DFT results

| formula | space group | method | remark | result |
|---|---|---|---|---|
| V2MgI6 | C2/m | r²SCAN | other calculations of this phase find no net moment | total moment μ_tot 6.00 μB per formula unit |
| AlPO4 | Imm2 | r²SCAN | - | total magnetic moment 0.00 μB/formula unit |
| ScBa2SbO6 | Fm-3m | r²SCAN | - | net magnetisation per formula unit 0.00 Bohr magnetons |
| Ni4Si | P4/nmm | GGA-PBEsol | - | total spin moment per formula unit 0.41 μB |
| MnLiCs2F6 | Fm-3m | GGA-PBEsol | another spin order may be lower | total spin moment per formula unit 4.0 μB |
| PdCr2Te6 | P-31m | HSE | other calculations of this phase find no net moment | net magnetic moment 5.43 μB per formula unit |
| Co4Ti3Mg | R-3m | v2-sregTM | - | magnetic moment 2.07 μB per formula unit |
| Fe2MgO6 | P-31m | r²SCAN | - | net magnetic moment 0.00 μB per formula unit |
| AcGaAs2 | Pnma | HSE | - | net magnetic moment 0.00 μB/formula unit |
| InThLa2 | P4/mmm | r²SCAN | - | magnetic moment per formula unit 0.00 μB |
| AgReF6 | R-3 | WC | - | magnetic moment per formula unit 2.0 μB |
| Np3CuTl2O12 | P-1 | r2SCAN+U | - | total magnetic moment 2.00 μB/formula unit |
| TiScSbO6 | P42nm | HSE | - | magnetic moment per formula unit 0.00 μB |
| PtCs2As2 | Cmcm | B3LYP | - | total magnetic moment 0.00 μB/formula unit |
| Mn2Ca3Si3O12 | C2/c | HSE | - | magnetic moment per formula unit 2.0 μB |
| Dy2S3 | R-3c | r²SCAN | 4f moments left out | net moment 0.00 μB/formula unit |